DFT results

We ran r²SCAN+rVV10 on As3BiTe4Y8 [No. 166] and found that its mean Bader atomic volume of yttrium is 16.6 Å³, its mean Bader atomic volume of bismuth is 40.9 Å³, its mean Bader atomic volume of arsenic is 34.7 Å³ and its mean Bader atomic volume of tellurium is 40.8 Å³.

We ran r²SCAN+U on lammerite (copper arsenate) [No. 14] and found that its convex hull distance ΔE_hull is 0.0 meV per atom and its ρ_calc is 5.24 g/cm^3. Experimentally, it has a density of 5.18 g/cm³ (lammerite).

We ran HSE06 on AsS2 [No. 5] and found that its computed smallest direct band-gap energy Eg,dir is 2.99 eV and its computed band-gap energy (incl. SOC) is 2.66 eV.

We ran HSE06 on LiMnP3O9 [P212121] and found that its computed electronic band gap is 5.84 eV.

When Bi2NSeSr6 [No. 14] is calculated with r²SCAN+rVV10, the EFG tensor eigenvalue Vzz for Bi is 10.5 ×10²¹ V/m², the Bi quadrupolar asymmetry parameter ηQ is 0.91, the magnitude of CQ(Bi) is 107 MHz, the highest Bi NQR frequency is 16.5 MHz, the EFG tensor eigenvalue Vzz for N is -0.60 ×10²¹ V/m² and the N quadrupolar asymmetry parameter ηQ is 0.70.

We ran r²SCAN on BaSr2(BO3)2 [C2/m] and found that its single-crystal elastic constant C11 is 147 GPa, its single-crystal elastic constant C12 is 23.9 GPa, its single-crystal elastic constant C13 is 26.8 GPa, its single-crystal elastic constant C22 is 157 GPa, its single-crystal elastic constant C23 is 39.3 GPa and its single-crystal elastic constant C33 is 44.8 GPa.

We ran r²SCAN+rVV10 on Rb3I2Cl [P-3m1] and found that its √⟨u²⟩ per Cartesian component for Rb at 298 K is 0.185 Å, its √⟨u²⟩ per Cartesian component for I at 298 K is 0.187 Å and its √⟨u²⟩ per Cartesian component for Cl at 298 K is 0.182 Å.

We ran r²SCAN+SOC on ReNCl4 (rhenium nitride tetrachloride) [No. 79] (remark: The undoped crystal's own electrons and holes change the coefficient by 10 μV/K or more up to 10¹⁹ per cm³ at 900 K, and the second set's often at heavier doping and lower temperature too. Those values hang on the gap, and on giving electrons and holes the same relaxation time. r2SCAN usually makes a gap too narrow. HSE06 gives these bands a gap of 1.87 eV) and found that its intrinsic Seebeck coefficient along the a axis at 900 K is 8 μV K⁻¹ and its thermoelectric power of the undoped crystal parallel to the c axis at 900 K is 189 μV K⁻¹.

When BaCu4O17P4Ti [No. 90] is calculated with r²SCAN+U, the mean Bader atomic volume of barium is 24.4 Å³, the mean Bader atomic volume of copper is 10.8 Å³, the mean Bader atomic volume of titanium is 7.8 Å³, the mean Bader atomic volume of phosphorus is 2.7 Å³ and the mean Bader atomic volume of oxygen is 14.2 Å³.

We ran r²SCAN on AgAl2V [No. 123] and found that its n(V 3d) per atom summed over filled states is 4.0, its centre of gravity of the occupied V 3d states with respect to the Fermi energy is -1.89 eV, its n(Ag 4d) per atom summed over filled states is 9.7, its centre of gravity of the occupied Ag 4d states with respect to the Fermi energy is -6.14 eV, its n(Al 3p) per atom summed over filled states is 2.4 and its centre of gravity of the occupied Al 3p states with respect to the Fermi energy is -3.97 eV.

When NbTa2W [No. 225] is calculated with r²SCAN, the Ta-5d N(EF) per eV per Ta atom is 0.77, the Nb-4d N(EF) per eV per Nb atom is 1.14 and the W-5d N(EF) per eV per W atom is 0.79.

We ran vdW-DF2 on Sr2CoIrIn4 [Amm2] (remark: doubtful: it relaxed to a cell whose proportions differ from the given one's by over 8%) and found that its atomic volume is 26.4 A^3/atom.

When a neutral hafnium vacancy defect in HfSb [No. 198] (Hf-rich conditions) is calculated with r²SCAN, the unrelaxed defect formation energy is 2.33 eV.

When Co2Ga2La3N3 [No. 139] is calculated with r²SCAN, the EFG tensor eigenvalue Vzz for Co is 2.02 ×10²¹ V/m², the Co quadrupolar asymmetry parameter ηQ is 0.34, the magnitude of CQ(Co) is 20.5 MHz, the highest Co NQR frequency is 4.35 MHz, the EFG tensor eigenvalue Vzz for Ga is 0.77 ×10²¹ V/m² and the Ga quadrupolar asymmetry parameter ηQ is 0.08.

We ran r²SCAN on scheelite-type calcium molybdate [No. 88] and found that its electron mass m* in the basal (ab) plane is 2.5 m0 and its electron effective mass along the c axis is 5.2 m0.

When Ru5V3 [No. 55] is calculated with r²SCAN, the reflectance at 450 nm is 68 %, the reflectance at 550 nm is 67 %, the reflectance at 633 nm is 65 % and the reflectance at 650 nm is 65 %.